Computed values

Crystal	Space group	Method	Result
IrSbSe	Pca21	r2SCAN meta-GGA	hole mass (along b) 0.42 m_e; hole mass (along a) 0.50 m_e; hole mass (along c) 0.61 m_e
Li2Mg2US6	C2/m	r2SCAN meta-GGA	hole mass (along b) 0.57 m_e; hole mass (at 13° from [101]) 1.1 m_e; hole mass (at 13° from [10−1]) 5.8 m_e
Ag5SbSe4	Cmc21	r2SCAN meta-GGA	hole mass (along a) 0.45 m_e; hole mass (along c) 0.98 m_e; hole mass (along b) 1.3 m_e
monoclinic Tl3TcF7	No. 8	r²SCAN+rVV10	hole mass (along b) 6.6 m_e; hole mass (at 4° from the normal to the ab plane) 6.9 m_e; hole mass (at 4° from a) 14 m_e